Calculated properties

Ca1 Mn1 Nd1 O6 Ti1 in Pc by r2SCAN+U → frequency of the lowest Γ-point optical mode 96 cm⁻¹
LiNbO3-type FeScO<sub>3</sub> by r2SCAN+U → frequency of the lowest Γ-point optical mode 187 cm⁻¹